Simulation summary

Compound; Space group; Functional; Result; observed
film of CdSe(110) [F4̄3m] on Y₃Al₅O₁₂(110) [Ia3̄d]; -; r²SCAN+rVV10; minimum distance across the interface d_min 2.15 Å; -
scacchite (MnCl₂); R3̄m, #166; r²SCAN+U+rVV10; enthalpy of formation -1.64 eV atom⁻¹; formation enthalpy = -481 kJ/mol (trigonal, 298 K)
YCu₅Zn₇; Imm2, #44; r2SCAN meta-GGA; "interband contribution to ε_2 at 3 eV 8.9; interband contribution to ε_2 at 5 eV 6.8"; -
Cs₅PdAs₂; P6₃/mmc, #194; HSE06 hybrid DFT; calculated E_g (one spin channel) 0.93 eV; -